First-principles data

hafnium manganese selenide Hf6MnSe2 (P-62m, no. 189) by r²SCAN -> MFA critical temperature T_c 617 K, θ_CW 617 K, magnon band width 286 meV
intermetallic Zr3Ti2Co3 (Cmcm, no. 63) by r²SCAN -> MFA critical temperature T_c 235 K, θ_CW 229 K, magnon band width 224 meV
intermetallic VPd2Pt (P21/m, no. 11) by r²SCAN -> MFA critical temperature T_c 370 K, magnon band width 225 meV
intermetallic V3CoNi4 (I4/mmm, no. 139) by r²SCAN -> MFA critical temperature T_c 340 K
copper nickel oxide Cu3NiO6 (Cmmm, no. 65) by r²SCAN -> MFA critical temperature T_c 128 K
MgNbO6Te (P-31c, no. 163) by r²SCAN -> MFA critical temperature T_c 258 K, θ_CW 151 K
titanium iron silicide Ti3Fe4Si4 (Immm, no. 71) by r²SCAN (remark: With all its spins parallel, the crystal lies 8.9 meV per spin above this order in r2SCAN, which is far less than in the model. So its spins don't follow the model, and none of these values can be relied on) -> MFA critical temperature T_c 891 K
BiGdOSe2 (P4/nmm, no. 129) by r2SCAN+rVV10 -> MFA critical temperature T_c 11 K, θ_CW -24 K, magnon band width 0.73 meV, maximum spin-wave velocity 0.13 km/s